Computed values

Sc3GaB2N6 [Cm] by GGA-PBE => conventional cell volume 278.4 Å³, number of formula units Z 2
Pb2GeSn [Pmm2] by HSEsol => conventional cell volume 271.0 Å³, number of formula units Z 2
NdBr3 [Cmcm] by PET-OMat-S+D3(BJ) (machine-learned potential) => conventional cell volume 475.8 Å³, number of atoms in the cell 16, volume per atom 29.74 Å³
SnGeC6 [P-42m] by GFN1-xTB (tight binding) => conventional cell volume 71.28 Å³, number of formula units Z 1
C4H4I2 [P-1] by r²SCAN+D3(BJ) => conventional cell volume 330.3 Å³, number of atoms in the cell 20
MoYN2 [R-3m] by SCAN+rVV10 => conventional cell volume (hexagonal axes) 140.8 Å³, number of atoms in the cell 12
Hf4Zr2TiCrN4 [Imm2] by HSE06 => conventional cell volume 352.0 Å³, number of formula units Z 2
Ge3Si [P-4m2] by GGA-PBEsol => conventional cell volume 88.69 Å³, number of formula units Z 1